Computed values

HSE06 gives cubic TiNi$_2$ (#227) a bulk elastic modulus of 202 GPa.